r²SCAN with HSE06 band edges predicts that hafnium at the scandium position (Hf_{Sc}) in Sc2Ni2O7 in Fd-3m, cubic (remark: further charges may be stable) has a (+/0) level relative to the valence band maximum of 1.97 eV and a (+/0) level's depth below the conduction band minimum of 0.03 eV.

r²SCAN+rVV10 and r²SCAN predicts that BiCuO2 in P21/m has an electron Fröhlich coupling constant of 1.37, a polaron binding energy for electrons of 52 meV, a polaron effective mass m*p (electron) of 0.55 m₀, a Fröhlich polaron coupling constant for holes of 2.69, an E_bind of the hole polaron of 104 meV and a h⁺ polaron eff. mass of 2.9 m₀.

optB88-vdW predicts that ScHfN2 in P4/mmm (remark: doubtful: it includes the strain energy of another functional's geometry) has a ΔHf of -2.37 eV/atom.

DFT (PBEsol) predicts that ordered Sr0.5Ca0.5AuGa in P-3m1, trigonal (+0.75% uniaxial strain along [1-100]) has a min. optical phonon freq. at Γ (imag. as negative) of 56.99 cm^-1.

r2SCAN meta-GGA gives the (012) surface of Sc5Ni4Si6 in Immm (no spin) a surface formation energy of 1.69 J/m^2.

r2SCAN meta-GGA gives Cr4MgCu2S8 in R-3m, rhombohedral (remark: may be too low, without LO-TO splitting) a highest phonon frequency ω_max of 423 cm^-1.

r²SCAN+rVV10 predicts that CaLaSeS in R3m has a DOS-weighted average of E − EF over occupied S 3p states of -4.58 eV.

HSE06 hybrid DFT predicts that MoVKO6 in Cm, monoclinic has a calculated Eg (direct) of 4.17 eV.

r2SCAN meta-GGA gives MgLa4 in I4/m, tetragonal a C16 of -4.4 GPa.

r2SCAN meta-GGA gives Sb2O5 in C2/c, monoclinic an electron effective mass of 0.26 m₀.

r2SCAN meta-GGA predicts that A15 Mo3Al in Pm-3n has a ΔHf of -0.26 eV/atom.

r2SCAN meta-GGA predicts that a self-localized hole in GaBiCa2O6 in P21/c, monoclinic has a self-trapping energy of 0.43 eV, a height of the level above the top of the valence band of 1.29 eV and a lattice distortion energy of 0.86 eV.

r2SCAN meta-GGA gives In5Ni3Zr2 in Cmc21, orthorhombic a Drude plasma energy ħΩ_p of 2.81 eV, a Fermi velocity vF (rms) of 3.72 ×10⁵ m/s, a ρλ of 24.4 ×10⁻¹⁶ Ω m², a smallest principal plasma frequency of 1.20 eV, a Drude plasma energy (maximum over directions) of 4.29 eV and a product of resistivity and electron mean free path along the most favourable axis of 11.0 ×10⁻¹⁶ Ω m².

r²SCAN+rVV10 shifted to the HSE06 gap predicts that VKCsS3 in C2/m, monoclinic has a refractive index n (λ → ∞) of 2.12, an ε∞ of 4.47, a refractive index at 589 nm of 2.34, a double refraction at long wavelengths of 0.308, a birefringence at a wavelength of 589 nm of 0.569 and a threshold energy for direct absorption of 1 per micrometer of 2.14 eV.

r²SCAN with HSE06 band edges gives NbB on top of AlP(001) (remark: this method failed its lab check) an electron injection barrier of 0.72 eV and a hole injection barrier of 1.53 eV.

r2SCAN meta-GGA predicts that OsFr2BrClF4 in Fmm2, orthorhombic has an average on-site plus induced spin moment μs per Os of 2 μ_B.